crystal & symmetry & theory & calculated lowest direct G₀W₀ quasiparticle gap including SOC [eV] & calculated difference between the direct and fundamental band gaps (G0W0+SOC) [eV] \\
\hline
BiGaSe$_3$ & Ama2 & G0W0@r2SCAN (with r2SCAN's spin-orbit coupling added) & 1.79 & 0.09 \\
Cs$_2$AgAlF$_6$ & Fm$\bar{3}$m & G0W0@r2SCAN (with r2SCAN's spin-orbit coupling added) & 7.48 & 0.00 \\
LiBi$_4$Nb$_3$O$_{14}$ & C2/c & G0W0@r2SCAN (with r2SCAN's spin-orbit coupling added) & 4.18 & 0.05 \\
RbInO$_2$ & R$\bar{3}$m & G0W0@r2SCAN (with r2SCAN's spin-orbit coupling added) & 4.27 & 0.17 \\
Rb3Sc(PO4)2 & P-3m1 & G0W0@r2SCAN (with r2SCAN's spin-orbit coupling added) & 8.04 & 0.08 \\
AgCd2InS4 & Cm & G0W0@r2SCAN (with r2SCAN's spin-orbit coupling added) & 1.30 & 0.00 \\
beta-As2Te3 & R-3m & G0W0@r2SCAN (with r2SCAN's spin-orbit coupling added) & 0.32 & 0.03 \\
GaBP$_2$ & I$\bar{4}$2d & G0W0@r2SCAN (with r2SCAN's spin-orbit coupling added) & 1.91 & 0.13 \\